First-principles data

r²SCAN-L run on TaTi2Ge3 (space group Pmmm) finished: cell volume (6 atoms) = 96.33 Å³